RbScSn2O6 (C2/m) / r2SCAN / pressure derivative of the average refractive index (dn/dP): 3.70 10⁻³ per GPa / max. stress optical coefficient (SOC): 12.8 per TPa / maximum acousto-optic figure of merit M2 for longitudinal waves: 2.07 10⁻¹⁵ s³/kg / highest value of the Brillouin figure n⁷p²/(ρv): 60.2 10⁻⁹ m² s/kg